When Fe$_{2}$Cr$_{3}$O$_{12}$ (P2$_{1}$/c) is calculated with r²SCAN, the cell volume is 969.7 Å³, the number of atoms in the cell is 68 and the volume per atom is 14.26 Å³. We ran DFT-LDA on CoGe (P6$_{3}$/mmc) and found that its unit cell volume is 61.49 Å³, its number of formula units Z is 2 and its volume per atom is 15.37 Å³. When In5Ga3Se8 (P3m1) is calculated with r2SCAN+D3(BJ), the volume of the unit cell is 442.5 Å³, the number of formula units Z is 1 and the volume per atom is 27.66 Å³. We ran r²SCAN on Na$_{4}$Zn$_{3}$S$_{5}$ (C2) and found that its unit cell volume (24 atoms) is 498.5 Å³. We ran GGA-PBEsol on TiMg (Pm-3m) and found that its unit-cell volume is 36.73 Å³ and its number of formula units Z is 1. We ran PET-OMat-S (machine-learned potential) on Ca$_{8}$P$_{2}$SbAsI$_{4}$ (P$\bar{1}$) and found that its volume of the unit cell (Z = 1) is 507.9 Å³ and its volume per atom is 31.74 Å³. We ran SevenNet-l3i5 (machine-learned potential) on AgCuSn2 (Pmma) and found that its unit cell volume is 173.0 Å³ and its number of atoms in the cell is 8. When RhCo3Ag (R3m) is calculated with BEEF-vdW, the unit cell volume (hexagonal axes) is 200.8 Å³ and the number of formula units Z is 3.